DFT results

Crystal	Symmetry	Functional	Net magnetic moment [μB/formula unit]
Rh₅Fe	#123	rMS-RPBEl	0.00